Calculated properties

Task: estimate the r2SCAN meta-GGA result for Na2HgPb (space group F-43m) (remark: metallic, and in good metals electrons carry most of the heat).
Answer: ratio of bulk to shear moduli (K/G) 2.38, speed of longitudinal sound waves 2.46 km s⁻¹, speed of sound (transverse waves) 1.27 km s⁻¹, average sound velocity 1.43 km s⁻¹, T_Debye 145 K and theoretical minimum κ_L 0.33 W/(m K)

Task: estimate the r2SCAN meta-GGA result for CaY5In6 (space group Immm) (remark: metallic, and in good metals electrons carry most of the heat).
Answer: ratio of bulk to shear moduli (K/G) 2.32, speed of longitudinal sound waves 3.87 km s⁻¹, speed of sound (transverse waves) 2.02 km s⁻¹, average sound velocity 2.26 km s⁻¹, T_Debye 226 K and theoretical minimum κ_L 0.49 W/(m K)

Q: What does r2SCAN meta-GGA give for CsBe2(HPO4)(PO4) (space group P-1)?
A: The ratio of bulk to shear moduli (K/G) is 1.33, the speed of longitudinal sound waves is 5.82 km s⁻¹, the speed of sound (transverse waves) is 3.56 km s⁻¹, the average sound velocity is 3.93 km s⁻¹, the T_Debye is 508 K and the theoretical minimum κ_L is 1.4 W/(m K).

Q: What does r2SCAN meta-GGA give for BaFeGaAl2 (space group P4/mmm) (remark: metallic, and in good metals electrons carry most of the heat)?
A: The ratio of bulk to shear moduli (K/G) is 1.16, the speed of longitudinal sound waves is 5.05 km s⁻¹, the speed of sound (transverse waves) is 3.20 km s⁻¹, the average sound velocity is 3.52 km s⁻¹, the T_Debye is 379 K and the theoretical minimum κ_L is 0.83 W/(m K).

Q: What does r²SCAN+U give for ZnNiTiO4 (space group Imma)?
A: The ratio of bulk to shear moduli (K/G) is 2.61, the speed of longitudinal sound waves is 7.22 km s⁻¹, the speed of sound (transverse waves) is 3.64 km s⁻¹, the average sound velocity is 4.08 km s⁻¹, the T_Debye is 553 K and the theoretical minimum κ_L is 1.7 W/(m K).

Q: What does r²SCAN+U give for CuCo2(AsO4)2 (space group P-1)?
A: The ratio of bulk to shear moduli (K/G) is 2.14, the speed of longitudinal sound waves is 5.20 km s⁻¹, the speed of sound (transverse waves) is 2.79 km s⁻¹, the average sound velocity is 3.12 km s⁻¹, the T_Debye is 405 K and the theoretical minimum κ_L is 1.1 W/(m K).

Q: What does r2SCAN meta-GGA give for Ba2Zn2SnGe (space group P-6m2) (remark: metallic, and in good metals electrons carry most of the heat)?
A: The ratio of bulk to shear moduli (K/G) is 1.45, the speed of longitudinal sound waves is 3.81 km s⁻¹, the speed of sound (transverse waves) is 2.28 km s⁻¹, the average sound velocity is 2.53 km s⁻¹, the T_Debye is 243 K and the theoretical minimum κ_L is 0.49 W/(m K).

Task: estimate the r2SCAN meta-GGA result for TiVWCr (space group F-43m) (remark: metallic, and in good metals electrons carry most of the heat).
Answer: ratio of bulk to shear moduli (K/G) 2.57, speed of longitudinal sound waves 5.38 km s⁻¹, speed of sound (transverse waves) 2.73 km s⁻¹, average sound velocity 3.05 km s⁻¹, T_Debye 375 K and theoretical minimum κ_L 1.0 W/(m K)